{"compound": "TlSe-type GaInTe2", "method": "vdW-DF-cx", "conventional cell volume (16 atoms) [Å³]": 460.9, "volume per atom [Å³]": 28.81}
{"compound": "KMg6AlGe3O14HF", "space_group": "P-1, no. 2", "method": "r²SCAN", "conventional cell volume (Z = 2) [Å³]": 635.6}
{"compound": "SrBaGeO4", "space_group": "P21/m, no. 11", "method": "r²SCAN", "unit cell volume [Å³]": 237.9, "number of atoms in the cell": 14, "volume per atom [Å³]": 16.99}
{"compound": "Cr2ZnN3", "space_group": "Immm, no. 71", "method": "r²SCAN", "unit cell volume (Z = 2) [Å³]": 109.6, "volume per atom [Å³]": 9.130}
{"compound": "Mg4STe3", "space_group": "Cm, no. 8", "method": "r²SCAN", "remark": "doubtful: two programs disagree under PBEsol", "volume of the unit cell [Å³]": 490.3, "number of atoms in the cell": 16}
{"compound": "Sb2S3", "space_group": "C2/m, no. 12", "method": "r²SCAN", "volume of the conventional unit cell (10 atoms) [Å³]": 269.7}
{"compound": "Ta3VPt4", "space_group": "Fmm2", "method": "HSE06", "cell volume V [Å³]": 503.8, "number of atoms in the cell": 32}
{"compound": "CrTlNa2F8", "space_group": "Cmmm, no. 65", "method": "r2SCAN+U", "unit cell volume [Å³]": 330.5, "number of formula units Z": 2}
{"compound": "antimonselite (Sb2Se3)", "method": "LDA", "conventional cell volume [Å³]": 512.5, "number of formula units Z": 4}
{"compound": "Zn3HfIn2", "space_group": "P4/mmm, no. 123", "method": "r²SCAN", "unit cell volume [Å³]": 114.3, "number of atoms in the cell": 6, "volume per atom [Å³]": 19.04}
{"compound": "GaAs", "method": "PBE", "cell volume V (Z = 4) [Å³]": 192.0}
{"compound": "Pa2CrO8", "space_group": "P-1, no. 2", "method": "r²SCAN", "cell volume (Z = 2) [Å³]": 328.9}